Simulation summary

formula & symmetry & method & net moment per formula unit [μB] \\
\hline
CsRbC$_{2}$ & Pnma & DFT (r2SCAN) & 0.00 \\
KNaB$_{2}$O$_{4}$ & R32 & DFT-PBEsol & 0.00 \\
Zr$_{5}$TiPd$_{4}$ & P4/mmm & DFT (r2SCAN) & 0.87 \\
MnCoP & Pnma & DFT-PBEsol & 2.88 \\
anticotunnite Li$_{2}$S & - & r2SCAN+D4 & 0.00 \\
LuF3 & Pnma & DFT (r2SCAN) & 0.00 \\
Ba$_{2}$AsO & C2/m & DFT (r2SCAN) & 0.00 \\
Sc$_{5}$CoAg$_{2}$ & Pbam & DFT (r2SCAN) & 0.06 \\
HfMnAu$_{4}$ & C2/m & PBEsol+SOC & 4.25 \\
Tl$_{3}$SeF & R$\bar{3}$ & vdW-DF-cx & 0.00 \\
HgO$_{2}$ & C2/m & optB86b-vdW & 0.00 \\
UO$_{2}$(SeO$_{3}$) & P2$_{1}$/m & r2SCAN+rVV10 & 0.00 \\